DFT results

Bi<sub>2</sub>Te<sub>2</sub>Se(0001) (R-3m)/Te(10-10) (P3<sub>1</sub>21) stack by r2SCAN+rVV10 → work of separation (WoS) 0.23 J/m², shortest interatomic distance across the interface 3.53 Å
GaSe(0001) (P6<sub>3</sub>/mmc)/CaHCl(001) (P4/nmm) stack by r2SCAN+rVV10 → work of separation (WoS) 0.18 J/m², shortest interatomic distance across the interface 3.53 Å, interface dipole 0.05 eV